When the Ag3Hg(221) surface (Pm-3m) is calculated with r2SCAN, the work function is 4.33 eV.

When Ti3AuSb5 (P21/m) is calculated with r2SCAN+rVV10, the ΔE_f is -0.35 eV atom⁻¹.

We ran r2SCAN on BaF8HgNa2 (P2/m) and found that its volume is 15.4 A^3/atom.

We ran r2SCAN with HSE06 band edges on substitutional Al on the Si site (AlSi) in β-strontium orthosilicate (P2_1/c) (at the defect's most favorable μ limit) and found that its defect formation energy at mid-gap is -0.67 eV.